r²SCAN-L run on Mg4LaAg [P4/mmm] finished: conventional cell volume = 139.4 Å³, number of formula units Z = 1
DFT (r2SCAN) run on Ca₂Ge₄Nb₃ [P2₁/c] finished: volume of the conventional unit cell (Z = 2) = 345.2 Å³
hybrid DFT (HSE06) run on K₃NaO₆Sn₄ [R3] finished: volume of the unit cell (hexagonal axes) = 856.0 Å³, number of formula units Z = 3, volume per atom = 20.38 Å³
MACE-MPA-0 (machine-learned potential) run on Ni5Al4Ge [P4/mmm] finished: cell volume V = 121.2 Å³, number of formula units Z = 1, volume per atom = 12.12 Å³
DFT (PBE) run on O₄SiTh [I4₁/a] finished: cell volume V = 294.0 Å³, number of atoms in the cell = 24
MACE-MPA-0 (machine-learned potential) run on Cr₄HfNb [F4̄3m] finished: volume of the unit cell (24 atoms) = 349.5 Å³
MACE-MPA-0 (machine-learned potential) run on NiPtRu₂Si₄ [Pm] finished: unit cell volume (8 atoms) = 110.4 Å³
DFT (PBEsol) run on Fe₄Ni₅Pt [P2/m] finished: cell volume V (Z = 1) = 113.1 Å³